DFT results

Hf2Zr2CN3 (#47); GGA-PBEsol; unit cell volume 94.38 Å³; number of formula units Z 1
Mn2Co3Ga (P-3m1); SOGGA; unit cell volume (12 atoms) 132.6 Å³
B20 PtAl (P213); r²SCAN+SOC; unit cell volume 115.8 Å³; number of formula units Z 4
ordered Ga0.5Al0.5N (#10); GGA-PBEsol; unit cell volume (12 atoms) 106.3 Å³
Sn4Se3Te (#166); PET-MAD-S 1.6 (machine-learned potential); unit cell volume (hexagonal axes) 687.8 Å³; number of formula units Z 3
YPd5Te (P4/mmm); r²SCAN; unit cell volume 128.5 Å³; number of atoms in the cell 7
H8N2ClF (F-43m); vdW-DF3-opt2; unit cell volume 371.7 Å³; number of formula units Z 4
Sc3AsSe6 (#2); r²SCAN+rVV10; unit cell volume (80 atoms) 1960 Å³
copper iron sulfide (#122); HSE; unit cell volume 298.4 Å³; number of formula units Z 4
Ta2Nb2Cr6CoNi (#10); SevenNet-l3i5 (machine-learned potential); unit cell volume (12 atoms) 164.3 Å³
SmAgPb (#186); r²SCAN; unit cell volume (6 atoms) 153.5 Å³; volume per atom 25.59 Å³
1T-hafnium ditelluride; rVV10; unit cell volume (Z = 1) 94.67 Å³